Simulation summary

At the r²SCAN+rVV10 level, Au2 O12 S3 in P-42c shows a formation enthalpy of -0.9 eV atom⁻¹.